First-principles data

DFT (r2SCAN) predicts that Pd7Co (Fm-3m) has an E_hull of 12 meV per atom, an E_coh of 4.19 eV atom⁻¹, a density of states at the Fermi level of 0.96 per eV per atom, a Sommerfeld constant without mass enhancement of 18.00 mJ/(mol K²) and a crystal density of 11.4 g/cm³. DFT (r2SCAN) predicts that NiHfP (P63/mmc) has an E_hull of 0.0 meV per atom, an E_coh of 5.96 eV atom⁻¹, a density of states at the Fermi level of 0.50 per eV per atom, a Sommerfeld constant without mass enhancement of 3.57 mJ/(mol K²), a crystal density of 10.35 g/cm³ and a formation energy per atom including spin-orbit coupling of -1.156 eV atom⁻¹. DFT (r2SCAN) predicts that ZnMg6Sr2 (C2/m) has an E_hull of 75 meV per atom, an E_coh of 1.74 eV atom⁻¹, a density of states at the Fermi level of 0.51 per eV per atom, a Sommerfeld constant without mass enhancement of 10.89 mJ/(mol K²) and a crystal density of 2.58 g/cm³. DFT (r2SCAN) predicts that Co13Rh3 (P-6m2) has an E_hull of 26 meV per atom, an E_coh of 4.85 eV atom⁻¹, a density of states at the Fermi level of 0.71 per eV per atom, a Sommerfeld constant without mass enhancement of 26.7 mJ/(mol K²) and a crystal density of 9.71 g/cm³. DFT (r2SCAN) predicts that V2P (Pnma) has an E_hull of 0.0 meV per atom, an E_coh of 5.11 eV atom⁻¹, a density of states at the Fermi level of 0.64 per eV per atom, a Sommerfeld constant without mass enhancement of 4.56 mJ/(mol K²) and a crystal density of 5.86 g/cm³. DFT (r2SCAN) gives Cu3La5 (P4/mmm) an E_hull of 40 meV per atom, an E_coh of 4.00 eV atom⁻¹, a density of states at the Fermi level of 0.94 per eV per atom, a Sommerfeld constant without mass enhancement of 17.76 mJ/(mol K²) and a crystal density of 6.62 g/cm³. r2SCAN+rVV10 predicts that Bi2InAu2 (P63/mmc) has an E_hull of 92 meV per atom, an E_coh of 3.09 eV atom⁻¹, a density of states at the Fermi level of 0.37 per eV per atom, a Sommerfeld constant without mass enhancement of 4.30 mJ/(mol K²), a crystal density of 11.93 g/cm³ and a formation energy per atom including spin-orbit coupling of 0.002 eV atom⁻¹. DFT (r2SCAN) gives TiMn2As4 (C2/m) an E_hull of 99 meV per atom, an E_coh of 3.70 eV atom⁻¹, a density of states at the Fermi level of 0.42 per eV per atom, a Sommerfeld constant without mass enhancement of 6.86 mJ/(mol K²) and a crystal density of 5.85 g/cm³. r2SCAN+rVV10 gives PbYb2Se4 (Pnma) an E_hull of 70 meV per atom, an E_coh of 4.13 eV atom⁻¹, a density of states at the Fermi level of 0.70 per eV per atom, a Sommerfeld constant without mass enhancement of 11.48 mJ/(mol K²), a crystal density of 7.71 g/cm³ and a formation energy per atom including spin-orbit coupling of -1.494 eV atom⁻¹. When it is measured, the density is 7.776 g/cm³ (orthorhombic, calculated from X-ray cell). DFT (r2SCAN) gives InPt6Mn (Fm-3m) an E_hull of 22 meV per atom, an E_coh of 5.42 eV atom⁻¹, a density of states at the Fermi level of 0.93 per eV per atom, a Sommerfeld constant without mass enhancement of 17.60 mJ/(mol K²), a crystal density of 17.8 g/cm³ and a formation energy per atom including spin-orbit coupling of -0.424 eV atom⁻¹. DFT (r2SCAN) predicts that YAu (Cmcm) has an E_hull of 0.0 meV per atom, an E_coh of 4.73 eV atom⁻¹, a density of states at the Fermi level of 0.71 per eV per atom, a Sommerfeld constant without mass enhancement of 3.36 mJ/(mol K²), a crystal density of 9.98 g/cm³ and a formation energy per atom including spin-orbit coupling of -1.000 eV atom⁻¹. r2SCAN+rVV10 gives Y5In2Bi2 (Cmce) an E_hull of 0.0 meV per atom, an E_coh of 4.43 eV atom⁻¹, a density of states at the Fermi level of 0.40 per eV per atom, a Sommerfeld constant without mass enhancement of 8.55 mJ/(mol K²), a crystal density of 6.92 g/cm³ and a formation energy per atom including spin-orbit coupling of -0.849 eV atom⁻¹. DFT (r2SCAN) predicts that Rh6LaGe3As (P-6m2) has an E_hull of 8 meV per atom, an E_coh of 5.42 eV atom⁻¹, a density of states at the Fermi level of 0.31 per eV per atom, a Sommerfeld constant without mass enhancement of 8.0 mJ/(mol K²) and a crystal density of 10.03 g/cm³. DFT (r2SCAN) predicts that La10Sn3Sb3 (P-62m) has an E_hull of 8 meV per atom, an E_coh of 4.55 eV atom⁻¹, a density of states at the Fermi level of 0.63 per eV per atom, a Sommerfeld constant without mass enhancement of 23.8 mJ/(mol K²), a crystal density of 6.44 g/cm³ and a formation energy per atom including spin-orbit coupling of -1.011 eV atom⁻¹. DFT (r2SCAN) predicts that Ir3MgSc2 (Cmmm) has an E_hull of 0.0 meV per atom, an E_coh of 6.09 eV atom⁻¹, a density of states at the Fermi level of 0.31 per eV per atom, a Sommerfeld constant without mass enhancement of 4.38 mJ/(mol K²), a crystal density of 12 g/cm³ and a formation energy per atom including spin-orbit coupling of -0.884 eV atom⁻¹. DFT (r2SCAN) gives CaNiAs (P63/mmc) an E_hull of 0.0 meV per atom, an E_coh of 4.11 eV atom⁻¹, a density of states at the Fermi level of 0.63 per eV per atom, a Sommerfeld constant without mass enhancement of 4.44 mJ/(mol K²) and a crystal density of 4.98 g/cm³. DFT (r2SCAN) predicts that GaPtTi (P63/mmc) has an E_hull of 17 meV per atom, an E_coh of 5.29 eV atom⁻¹, a density of states at the Fermi level of 0.43 per eV per atom, a Sommerfeld constant without mass enhancement of 3.06 mJ/(mol K²), a crystal density of 11.33 g/cm³ and a formation energy per atom including spin-orbit coupling of -0.883 eV atom⁻¹. DFT (r2SCAN) gives Zn2MgSrGe2 (P-3m1) an E_hull of 43 meV per atom, an E_coh of 2.75 eV atom⁻¹, a density of states at the Fermi level of 0.12 per eV per atom, a Sommerfeld constant without mass enhancement of 1.68 mJ/(mol K²) and a crystal density of 5.17 g/cm³. DFT (r2SCAN) gives Pd6MnV (P4/mmm) an E_hull of 0.0 meV per atom, an E_coh of 4.40 eV atom⁻¹, a density of states at the Fermi level of 0.65 per eV per atom, a Sommerfeld constant without mass enhancement of 12.32 mJ/(mol K²) and a crystal density of 10.51 g/cm³. DFT (r2SCAN) gives Ca6ZnGa3 (P21/m) an E_hull of 70 meV per atom, an E_coh of 2.59 eV atom⁻¹, a density of states at the Fermi level of 0.32 per eV per atom, a Sommerfeld constant without mass enhancement of 7.4 mJ/(mol K²) and a crystal density of 3.20 g/cm³. DFT (r2SCAN) predicts that Er2Re3Si5 (P4/mnc) (remark: 4f levels left out) has an E_hull of 0.0 meV per atom, a density of states at the Fermi level of 0.36 per eV per atom, a Sommerfeld constant without mass enhancement of 8.6 mJ/(mol K²), a crystal density of 10.53 g/cm³ and a formation energy per atom including spin-orbit coupling of -0.617 eV atom⁻¹. DFT (r2SCAN) predicts that SrPdTl2 (Cmcm) has an E_hull of 0.0 meV per atom, an E_coh of 3.01 eV atom⁻¹, a density of states at the Fermi level of 0.53 per eV per atom, a Sommerfeld constant without mass enhancement of 5.04 mJ/(mol K²), a crystal density of 9.68 g/cm³ and a formation energy per atom including spin-orbit coupling of -0.522 eV atom⁻¹. DFT (r2SCAN) predicts that ScNiSn (Pnma) has an E_hull of 0.0 meV per atom, an E_coh of 4.63 eV atom⁻¹, a density of states at the Fermi level of 0.44 per eV per atom, a Sommerfeld constant without mass enhancement of 3.15 mJ/(mol K²), a crystal density of 6.84 g/cm³ and a formation energy per atom including spin-orbit coupling of -0.647 eV atom⁻¹. DFT (r2SCAN) predicts that Sc7NCl12 (R-3) has an E_hull of 0.0 meV per atom, an E_coh of 4.66 eV atom⁻¹, a density of states at the Fermi level of 0.16 per eV per atom, a Sommerfeld constant without mass enhancement of 7.6 mJ/(mol K²) and a crystal density of 2.94 g/cm³. DFT (r2SCAN) predicts that Ni5TiSi (P4/mmm) has an E_hull of 69 meV per atom, an E_coh of 5.09 eV atom⁻¹, a density of states at the Fermi level of 0.19 per eV per atom, a Sommerfeld constant without mass enhancement of 3.08 mJ/(mol K²) and a crystal density of 7.48 g/cm³. DFT (r2SCAN) predicts that Zn3AgPt2 (P4/mmm) has an E_hull of 36 meV per atom, an E_coh of 3.54 eV atom⁻¹, a density of states at the Fermi level of 0.23 per eV per atom, a Sommerfeld constant without mass enhancement of 3.30 mJ/(mol K²), a crystal density of 13.1 g/cm³ and a formation energy per atom including spin-orbit coupling of -0.412 eV atom⁻¹. DFT (r2SCAN) gives AuRhMg2 (P4/mmm) an E_hull of 0.0 meV per atom, an E_coh of 3.66 eV atom⁻¹, a density of states at the Fermi level of 0.23 per eV per atom, a Sommerfeld constant without mass enhancement of 2.16 mJ/(mol K²), a crystal density of 9.13 g/cm³ and a formation energy per atom including spin-orbit coupling of -0.595 eV atom⁻¹. DFT (r2SCAN) gives MoW5Nb4 (P4/mmm) an E_hull of 31 meV per atom, an E_coh of 7.16 eV atom⁻¹, a density of states at the Fermi level of 0.44 per eV per atom, a Sommerfeld constant without mass enhancement of 10.4 mJ/(mol K²), a crystal density of 13.87 g/cm³ and a formation energy per atom including spin-orbit coupling of -0.033 eV atom⁻¹. DFT (r2SCAN) predicts that Au6Cu6Sc (Immm) has an E_hull of 35 meV per atom, an E_coh of 3.90 eV atom⁻¹, a density of states at the Fermi level of 0.36 per eV per atom, a Sommerfeld constant without mass enhancement of 10.9 mJ/(mol K²), a crystal density of 13.51 g/cm³ and a formation energy per atom including spin-orbit coupling of -0.222 eV atom⁻¹. DFT (r2SCAN) gives Pt5Co4Fe (Pmmm) an E_hull of 19 meV per atom, an E_coh of 5.38 eV atom⁻¹, a density of states at the Fermi level of 0.64 per eV per atom, a Sommerfeld constant without mass enhancement of 15.1 mJ/(mol K²), a crystal density of 15.61 g/cm³ and a formation energy per atom including spin-orbit coupling of -0.173 eV atom⁻¹. r2SCAN+rVV10 predicts that In3Te (P63/mmc) has an E_hull of 169 meV per atom, an E_coh of 2.66 eV atom⁻¹, a density of states at the Fermi level of 0.38 per eV per atom, a Sommerfeld constant without mass enhancement of 3.60 mJ/(mol K²), a crystal density of 6.84 g/cm³ and a formation energy per atom including spin-orbit coupling of -0.047 eV atom⁻¹. DFT (r2SCAN) gives Sn6Co6Zr (P6/mmm) an E_hull of 125 meV per atom, an E_coh of 4.12 eV atom⁻¹, a density of states at the Fermi level of 0.34 per eV per atom, a Sommerfeld constant without mass enhancement of 10.4 mJ/(mol K²), a crystal density of 9.06 g/cm³ and a formation energy per atom including spin-orbit coupling of 0.005 eV atom⁻¹.